First-principles data

formula; space group; functional; softest optical mode frequency at q = 0 (negative if unstable) [cm⁻¹]
cubic HgCsCl3; Pm-3m, #221; PBEsol; 36.37